Computed values

We ran N12-SX on In3Ga5As8 (P3m1) (on the lattice of In3Ga5Sb8) and found that its computed bandgap energy is 0.00 eV.
When holes in MgIn2O4 (Imma) is calculated with HSE06 with spin–orbit coupling, the 300 K Seebeck coefficient when doped to 1e+18 carriers per cubic centimeter is 717 μV/K, the 300 K Seebeck coefficient when doped to 1e+19 carriers per cubic centimeter is 520 μV/K, the 300 K Seebeck coefficient when doped to 1e+20 carriers per cubic centimeter is 336 μV/K and the 300 K Seebeck coefficient when doped to 1e+21 carriers per cubic centimeter is 195 μV/K.
When a V_O center in monoclinic hafnia (P21/c) (Wyckoff 4e, x = 0.43, y = 0.17, z = 0.66) is calculated with r²SCAN with HSE06 band edges (remark: further charges may be stable), the PL FWHM (300 K, hole capture, initial charge +1) is 0.66 eV.
We ran r²SCAN+rVV10 on monoclinic C16H18Br2Sn (P21) and found that its electric field gradient V_zz at Sn is -37.3 ×10²¹ V/m² and its η of the EFG at Sn is 0.42.
When tetragonal InGa2As3 (P-4m2) is calculated with r²SCAN, the unit-cell parameter a is 4.102 Å and the c lattice constant is 17.53 Å.
When a neutral Ta vacancy (site 1 of 2) in Ta3Nb5P8 (Amm2) (32-atom cell, from the pure elements) is calculated with PET-OMat-S (machine-learned potential), the E_form is 3.75 eV.
When orthorhombic Cu8Ge2As (Immm) is calculated with r²SCAN, the avg. Bader vol. (Cu) is 12.1 Å3, the avg. Bader vol. (Ge) is 15.4 Å3 and the avg. Bader vol. (As) is 17.3 Å3.
When Mg6Al7 (R-3m) is calculated with r²SCAN, the 3p-projected electron count per Al site in the occupied bands is 2.7 and the band center ε_3p − E_F of occupied Al states is -3.68 eV.
We ran HSE on Cs2RbBiCl6 (P21/c) and found that its computed smallest direct band-gap energy E_g,dir is 5.06 eV, its computed fundamental gap including spin–orbit effects is 3.89 eV and its computed smallest direct gap including spin–orbit coupling (SOC) is 3.91 eV.
We ran r²SCAN on Ba2Ir3RhGa10 (Cm) and found that its formation enthalpy is -0.57 eV per atom.
We ran GGA-PBEsol on Sr2AuO2F (R-3m) and found that its lowest optical phonon frequency at Γ (imaginary shown as negative) is 56.88 1/cm.
We ran r²SCAN with HSE06 band edges on a B_i center in monoclinic Li6Ho(BO3)3 (P21/c) (remark: further charges may be stable) and found that its no-phonon line energy for hole trapping by the defect in charge state +2 is 3.50 eV, its relaxation energy E_rel (hole capture, initial charge +2) is 2.56 eV, its ⟨ħω⟩ (h⁺ capture, initial q = +2) is 94 meV, its lower bound on the HR factor for hole capture at charge +2 is 27.2 and its classical barrier ΔE_b for non-radiative hole capture in the +2 charge state is 0.09 eV.